| crystal | symmetry | functional | result |
|---|---|---|---|
| Ga2I4RbTl | P2/m | r2SCAN+rVV10 | occupied Ga 4s band center relative to the valence band maximum -3.50 eV; 4p-projected electron count per Ga site in the occupied bands 1.0; 5p-projected electron count per I site in the occupied bands 5.3; occupied I 5p band center relative to the valence band maximum -1.98 eV |
| NaPdS3U | Cmcm | r²SCAN | occupied S 3p band center relative to the valence band maximum -3.30 eV |
| Cs4NpBr7 | C2/m | r2SCAN+U | occupied Br 4p band center relative to the valence band maximum -1.95 eV |
| Ga2Te6Zn3 | C2 | r2SCAN+rVV10 | occupied Te 5s band center relative to the valence band maximum -11.16 eV; 5p-projected electron count per Te site in the occupied bands 4.6; occupied Te 5p band center relative to the valence band maximum -2.56 eV |
| Cl6NaSnTi | C2/c | r2SCAN+U+rVV10 | occupied Cl 3p band center relative to the valence band maximum -3.04 eV |
| Ba2SiTe5 | Cm | r2SCAN+rVV10 | occupied Te 5p band center relative to the valence band maximum -2.11 eV |
| Cl3I6Rb3Sb2 | P-3m1 | r2SCAN+rVV10 | occupied I 5p band center relative to the valence band maximum -1.80 eV; 3p-projected electron count per Cl site in the occupied bands 5.6; occupied Cl 3p band center relative to the valence band maximum -2.80 eV |
| KAcTe4 | P4/nbm | r2SCAN+rVV10 | occupied Te 5s band center relative to the valence band maximum -10.98 eV; 5p-projected electron count per Te site in the occupied bands 4.4; occupied Te 5p band center relative to the valence band maximum -2.52 eV |